Computed values

| Crystal | Space group | Theory | Remark | Result |
|---|---|---|---|---|
| Ni₂FeSbO₆ | R3, No. 146 | r2SCAN+U | - | largest atomic moment 3.95 μB; magnetisation 0.55 T; lead of parallel spins over the best other order -41 meV per magnetic atom |
| TiNb₂O₅ | R3̄, No. 148 | r2SCAN+U | the magnetic order is undecided | largest atomic moment 0.10 μB; magnetisation 0.02 T |
| Ba₂Fe₂GeO₇ | P2₁, No. 4 | r2SCAN+U | - | largest atomic moment 3.75 μB; magnetisation 0.00 T; lead of parallel spins over the best other order -130 meV per magnetic atom |
| Sc₄Fe₃Ga₁₆ | P4/mmm, No. 123 | DFT-r2SCAN | - | largest atomic moment 1.96 μB; magnetisation 0.00 T; size of the spin polarisation at Fermi level 0.00 %; lead of parallel spins over the best other order -75 meV per magnetic atom |